First-principles data

Sc₃PtGa₅ [P6̄2m] / r²SCAN / energy above the hull (EAH): 0.0 meV atom⁻¹ / E_coh: 4.42 eV atom⁻¹ / D(E_F): 0.24 per eV per atom / bare electronic specific heat coefficient γ: 5.04 mJ/(mol K²) / crystallographic density D_x: 7.19 g cm⁻³ / spin-orbit-corrected formation energy per atom: -0.865 eV atom⁻¹
Rh₂PtZn₃ [P3̄m1] / r²SCAN / energy above the hull (EAH): 0.0 meV atom⁻¹ / E_coh: 4.03 eV atom⁻¹ / D(E_F): 0.34 per eV per atom / bare electronic specific heat coefficient γ: 4.80 mJ/(mol K²) / crystallographic density D_x: 12.23 g cm⁻³ / spin-orbit-corrected formation energy per atom: -0.524 eV atom⁻¹
MoNi₉In₂ [P4/mmm] / r²SCAN / energy above the hull (EAH): 33 meV atom⁻¹ / E_coh: 4.42 eV atom⁻¹ / D(E_F): 0.34 per eV per atom / bare electronic specific heat coefficient γ: 9.6 mJ/(mol K²) / crystallographic density D_x: 9.66 g cm⁻³
V₄RuIr₅ [P4/mmm] / r²SCAN / energy above the hull (EAH): 92 meV atom⁻¹ / E_coh: 6.51 eV atom⁻¹ / D(E_F): 0.99 per eV per atom / bare electronic specific heat coefficient γ: 23.2 mJ/(mol K²) / crystallographic density D_x: 15.36 g cm⁻³ / spin-orbit-corrected formation energy per atom: -0.451 eV atom⁻¹
Zr₂Nb₂Pd [I4/mmm] / r²SCAN / energy above the hull (EAH): 0.0 meV atom⁻¹ / E_coh: 5.97 eV atom⁻¹ / D(E_F): 0.87 per eV per atom / bare electronic specific heat coefficient γ: 10.30 mJ/(mol K²) / crystallographic density D_x: 8.27 g cm⁻³
CoZn [P4/nmm] / r²SCAN / energy above the hull (EAH): 59 meV atom⁻¹ / E_coh: 3.10 eV atom⁻¹ / D(E_F): 0.60 per eV per atom / bare electronic specific heat coefficient γ: 2.84 mJ/(mol K²) / crystallographic density D_x: 8.44 g cm⁻³
RhPtZn [Cm] / r²SCAN / energy above the hull (EAH): 78 meV atom⁻¹ / E_coh: 4.54 eV atom⁻¹ / D(E_F): 0.52 per eV per atom / bare electronic specific heat coefficient γ: 3.69 mJ/(mol K²) / crystallographic density D_x: 14.21 g cm⁻³ / spin-orbit-corrected formation energy per atom: -0.333 eV atom⁻¹
K2U2ZrSe6 [C2/m] / r2SCAN+rVV10 / energy above the hull (EAH): 18 meV atom⁻¹ / E_coh: 4.89 eV atom⁻¹ / D(E_F): 0.10 per eV per atom / bare electronic specific heat coefficient γ: 2.6 mJ/(mol K²) / crystallographic density D_x: 5.51 g cm⁻³ / spin-orbit-corrected formation energy per atom: -1.599 eV atom⁻¹
Rb5Ge2O6 [C2/c] / r²SCAN / energy above the hull (EAH): 129 meV atom⁻¹ / E_coh: 3.87 eV atom⁻¹ / D(E_F): 0.12 per eV per atom / bare electronic specific heat coefficient γ: 3.6 mJ/(mol K²) / crystallographic density D_x: 3.74 g cm⁻³
Cu₆AgSn [P6̄m2] / r²SCAN / energy above the hull (EAH): 56 meV atom⁻¹ / E_coh: 3.63 eV atom⁻¹ / D(E_F): 0.28 per eV per atom / bare electronic specific heat coefficient γ: 5.28 mJ/(mol K²) / crystallographic density D_x: 9.39 g cm⁻³ / spin-orbit-corrected formation energy per atom: 0.056 eV atom⁻¹
YMgCu₁₀ [Pmmm] / r²SCAN / energy above the hull (EAH): 31 meV atom⁻¹ / E_coh: 3.83 eV atom⁻¹ / D(E_F): 0.38 per eV per atom / bare electronic specific heat coefficient γ: 10.8 mJ/(mol K²) / crystallographic density D_x: 7.37 g cm⁻³
Np₂Rh₂In [P4/mbm] / r²SCAN / energy above the hull (EAH): 0.0 meV atom⁻¹ / E_coh: 5.09 eV atom⁻¹ / D(E_F): 0.76 per eV per atom / bare electronic specific heat coefficient γ: 9.00 mJ/(mol K²) / crystallographic density D_x: 12.32 g cm⁻³ / spin-orbit-corrected formation energy per atom: -0.667 eV atom⁻¹
Cs₂KZnF₆ [Fm3̄m] / r²SCAN / energy above the hull (EAH): 0.0 meV atom⁻¹ / E_coh: 3.55 eV atom⁻¹ / D(E_F): 0.82 per eV per atom / bare electronic specific heat coefficient γ: 19.3 mJ/(mol K²) / crystallographic density D_x: 4.41 g cm⁻³
Ti₃PtC₂ [P6₃/mmc] / r²SCAN / energy above the hull (EAH): 36 meV atom⁻¹ / E_coh: 6.79 eV atom⁻¹ / D(E_F): 0.58 per eV per atom / bare electronic specific heat coefficient γ: 8.22 mJ/(mol K²) / crystallographic density D_x: 8.27 g cm⁻³ / spin-orbit-corrected formation energy per atom: -0.954 eV atom⁻¹
Rh₄IrGa₅ [P4/mmm] / r²SCAN / energy above the hull (EAH): 1 meV atom⁻¹ / E_coh: 4.98 eV atom⁻¹ / D(E_F): 0.31 per eV per atom / bare electronic specific heat coefficient γ: 7.4 mJ/(mol K²) / crystallographic density D_x: 11.63 g cm⁻³ / spin-orbit-corrected formation energy per atom: -0.662 eV atom⁻¹
ZrZn₅ [P6/mmm] / r²SCAN / energy above the hull (EAH): 60 meV atom⁻¹ / E_coh: 2.37 eV atom⁻¹ / D(E_F): 0.33 per eV per atom / bare electronic specific heat coefficient γ: 4.68 mJ/(mol K²) / crystallographic density D_x: 7.53 g cm⁻³
Sc₈As₃PS₃ [R3̄m] / r²SCAN / energy above the hull (EAH): 38 meV atom⁻¹ / E_coh: 5.25 eV atom⁻¹ / D(E_F): 0.45 per eV per atom / bare electronic specific heat coefficient γ: 15.8 mJ/(mol K²) / crystallographic density D_x: 3.94 g cm⁻³
VFe₃Ir₁₂ [P4/mmm] / r²SCAN / energy above the hull (EAH): 20 meV atom⁻¹ / E_coh: 6.71 eV atom⁻¹ / D(E_F): 0.83 per eV per atom / bare electronic specific heat coefficient γ: 31.4 mJ/(mol K²) / crystallographic density D_x: 18.99 g cm⁻³ / spin-orbit-corrected formation energy per atom: -0.208 eV atom⁻¹
Mn₂AuI₈ [C2/m] / r2SCAN+U+rVV10 / energy above the hull (EAH): 115 meV atom⁻¹ / D(E_F): 0.20 per eV per atom / bare electronic specific heat coefficient γ: 5.1 mJ/(mol K²) / crystallographic density D_x: 5.16 g cm⁻³ / spin-orbit-corrected formation energy per atom: -0.359 eV atom⁻¹
HfW3Fe8 [P3m1] / r²SCAN / energy above the hull (EAH): 136 meV atom⁻¹ / E_coh: 5.56 eV atom⁻¹ / D(E_F): 0.85 per eV per atom / bare electronic specific heat coefficient γ: 24.1 mJ/(mol K²) / crystallographic density D_x: 12.25 g cm⁻³ / spin-orbit-corrected formation energy per atom: 0.073 eV atom⁻¹
CaYPt4 [F-43m] / r²SCAN / energy above the hull (EAH): 22 meV atom⁻¹ / E_coh: 5.92 eV atom⁻¹ / D(E_F): 0.71 per eV per atom / bare electronic specific heat coefficient γ: 10.02 mJ/(mol K²) / crystallographic density D_x: 13.51 g cm⁻³ / spin-orbit-corrected formation energy per atom: -1.081 eV atom⁻¹
Ru₂ZnSb [Fm3̄m] / r²SCAN / energy above the hull (EAH): 50 meV atom⁻¹ / E_coh: 4.28 eV atom⁻¹ / D(E_F): 0.30 per eV per atom / bare electronic specific heat coefficient γ: 2.88 mJ/(mol K²) / crystallographic density D_x: 10.93 g cm⁻³ / spin-orbit-corrected formation energy per atom: -0.119 eV atom⁻¹
Sc₆CoAl₃ [P2₁/m] / r²SCAN / energy above the hull (EAH): 51 meV atom⁻¹ / E_coh: 4.32 eV atom⁻¹ / D(E_F): 0.65 per eV per atom / bare electronic specific heat coefficient γ: 15.4 mJ/(mol K²) / crystallographic density D_x: 3.45 g cm⁻³
Pd₃AuSb [C2/c] / r²SCAN / energy above the hull (EAH): 76 meV atom⁻¹ / E_coh: 3.93 eV atom⁻¹ / D(E_F): 0.46 per eV per atom / bare electronic specific heat coefficient γ: 5.40 mJ/(mol K²) / crystallographic density D_x: 12.67 g cm⁻³ / spin-orbit-corrected formation energy per atom: -0.272 eV atom⁻¹